First-principles data

formula & symmetry & case & method & remark & result \\
\hline
rhombohedral ScGaAl₂N₄ & R3m & - & PBEsol & - & harmonic mean of the directional hole effective masses 0.754 m_e; arithmetic mean of the Voigt and Reuss shear moduli 57.00 GPa; VRH-averaged elastic modulus E 154.6 GPa; elastic tensor component C11 315.0 GPa; elastic tensor component C12 121.6 GPa \\
hexagonal LuTeH & P6̄m2 & - & PBEsol & - & harmonic mean of the directional hole effective masses 0.144 m_e; arithmetic mean of the Voigt and Reuss shear moduli 62.83 GPa; VRH-averaged elastic modulus E 149.4 GPa; elastic tensor component C11 151.7 GPa; elastic tensor component C12 40.55 GPa \\
monoclinic Cs₂Cd₂SSe₂ & C2/m & - & r²SCAN & doubtful & harmonic mean of the directional hole effective masses 0.816 m_e \\
rhombohedral Lu₂S₃ (lutetium sulfide) & R3̄m & +2% biaxial strain in (0001), no Poisson relaxation & r2SCAN+rVV10 & - & harmonic mean of the directional hole effective masses 0.880 m_e \\
monoclinic Sr₂Pb₂Ge₂Sb₃As & Cm & - & HLE16 & - & harmonic mean of the directional hole effective masses 0.415 m_e \\
4H-cadmium bromide & - & nanosheet, 2-layer-thick film & mTASK & doubtful & harmonic mean of the directional hole effective masses 1.177 m_e \\
CaVAsO6 & P312 & - & PBEsol & - & harmonic mean of the directional hole effective masses 3.061 m_e \\
monoclinic Rb₂PbI₄ & C2/m & - & PBEsol & - & harmonic mean of the directional hole effective masses 1.226 m_e \\
RbKO2 & C2/m & 2 + 2 superlattice & r²SCAN & doubtful & harmonic mean of the directional hole effective masses 7.428 m_e \\
trigonal Mg₅ZnSe₂Te₄ & P3m1 & - & PBEsol & - & harmonic mean of the directional hole effective masses 0.388 m_e; arithmetic mean of the Voigt and Reuss shear moduli 14.09 GPa; VRH-averaged elastic modulus E 37.94 GPa; elastic tensor component C11 64.08 GPa; elastic tensor component C12 31.01 GPa \\
tetragonal CsMg₄SbP₂ & P4/mmm & - & PBEsol & doubtful: two programs disagree under PBEsol & harmonic mean of the directional hole effective masses 3.110 m_e \\
Mg4Hg2Te3S3 & P1 & - & LDA & - & harmonic mean of the directional hole effective masses 0.348 m_e \\
r-boron nitride & R3m & under 6 GPa pressure & LDA & doubtful & harmonic mean of the directional hole effective masses 0.864 m_e \\
Ag2BiScSe4 & Amm2 & - & r²SCAN & - & harmonic mean of the directional hole effective masses 0.985 m_e; median of the optical transition energies 3.782 eV \\
YScTl2Se4 & P2/m & - & WC & - & harmonic mean of the directional hole effective masses 0.229 m_e \\
okayamalite (Ca₂B₂SiO₇) & - & +2% uniaxial strain parallel to [100] & GLLB-SC & doubtful & harmonic mean of the directional hole effective masses 6.734 m_e \\
rhombohedral Pb₃MgSe₄ & R3̄m & uniaxial ε_[11̄00] = +1.5%, ε⊥ = 0 & PBEsol & doubtful: the gap is so narrow that the bands may be inverted & harmonic mean of the directional hole effective masses 0.134 m_e \\
trigonal RbLiZrF₆ & P312 & - & SCAN+rVV10 & doubtful & harmonic mean of the directional hole effective masses 5.439 m_e \\
CsRbH2Te2 & P21/m & 2 + 2 superlattice & PBEsol & - & harmonic mean of the directional hole effective masses 0.684 m_e \\
monoclinic CsKLi₂Sn₂S₄ & Cm & - & N12 & - & harmonic mean of the directional hole effective masses 1.547 m_e \\
InGaAl3Sb5 & Cm & +1.6% biaxial strain in the (001) plane, other dimensions held & PBEsol & - & harmonic mean of the directional hole effective masses 0.088 m_e; E_strained − E_unstrained 5.306 meV atom⁻¹; half-trace of the in-plane stress tensor (compression negative) 1.736 GPa \\
MgHgZn2S4 & R3m & - & r²SCAN & - & harmonic mean of the directional hole effective masses 0.498 m_e \\
cubic Cs₂LiIrO₆ & Fm3̄m & - & r²SCAN & doubtful & harmonic mean of the directional hole effective masses 5.419 m_e \\
tetragonal Na₂ZnSiSe₄ & I4̄ & - & MS2 & doubtful & harmonic mean of the directional hole effective masses 0.625 m_e \\